Calculated properties

- RbCr₅Te₄Se₄ (C2/m): r2SCAN meta-GGA unit cell volume (28 atoms) 707.3 Å³
- Bi2Te3-type In₂Te₃: r2SCAN+D3(BJ) unit cell volume (hexagonal axes, Z = 3) 462.8 Å³
- Y5Co4Cu (P4/mmm): HSE06 hybrid DFT unit cell volume (Z = 1) 208.1 Å³, volume per atom 20.81 Å³
- LaRuIrAsP (C222₁): PET-MAD-S 1.6 (machine-learned potential) unit cell volume (Z = 4) 376.6 Å³
- BaUTaO₆ (P3̄1c): r2SCAN+U unit cell volume (Z = 2) 306.0 Å³
- RuCo₃Ag (R3m): DFT (PBEsol) unit cell volume (hexagonal axes, Z = 3) 185.4 Å³, volume per atom 12.36 Å³
- CoCuAl₃ (P3m1): EAM (force field) unit cell volume (Z = 1) 78.68 Å³
- NbRuAs (F-43m): r2SCAN meta-GGA unit cell volume (Z = 4) 209.0 Å³
- TiSn₃S₆Se₂ (Cm): PET-MAD-S 1.6+D3(BJ) (machine-learned potential) unit cell volume (24 atoms) 555.1 Å³
- Rb2AgCuTe2 (P-6m2): vdW-DF-cx unit cell volume (6 atoms) 189.6 Å³
- ordered Sn₀.₂Si₀.₃Ge₀.₅ (I4̄m2): rev-vdW-DF2 unit cell volume (20 atoms) 501.1 Å³
- WCl₃ (P6₃/mcm): r2SCAN+U unit cell volume 221.5 Å³, number of atoms in the cell 8
- KScTi₂O₆ (Amm2): DFT (PBE) unit cell volume (Z = 2) 246.3 Å³, volume per atom 12.32 Å³
- In8Al2As8BiSb (Pm): r2SCAN-L unit cell volume 584.0 Å³, number of formula units Z 1, volume per atom 29.20 Å³
- simple cubic Bi (Pm-3m): rVV10 unit cell volume 35.58 Å³, number of atoms in the cell 1
- Nb₂C (P3̄m1): r2SCAN meta-GGA unit cell volume 42.37 Å³, number of atoms in the cell 3
- MnFeO₂(OH) (P3̄m1): r2SCAN+U+rVV10 unit cell volume (Z = 2) 122.8 Å³
- LaRh₂SbAs (P4/nmm): r2SCAN meta-GGA unit cell volume (Z = 2) 202.2 Å³
- monoclinic LaTaO₄: SevenNet-0 (machine-learned potential) unit cell volume (24 atoms) 335.4 Å³
- Pd₃CoB₄ (Pm): WC unit cell volume 77.70 Å³, number of formula units Z 1
- CrSeTe (P3m1): r2SCAN+rVV10 unit cell volume (3 atoms) 69.81 Å³, volume per atom 23.27 Å³
- Ti4SiBi2 (I4/mcm): r2SCAN meta-GGA unit cell volume 543.4 Å³, number of formula units Z 4
- InPO₄ (Pnma): r2SCAN meta-GGA unit cell volume 298.4 Å³, number of formula units Z 4
- Ti₂V₂CN₃ (Cmmm): DFT-LDA unit cell volume (Z = 2) 140.9 Å³, volume per atom 8.805 Å³